First-principles data

compound  space group  method  volume of the unit cell [Å³]  number of formula units Z
hexagonal LuCo2Be3  P6/mmm  DFT-r2SCAN  69.72  1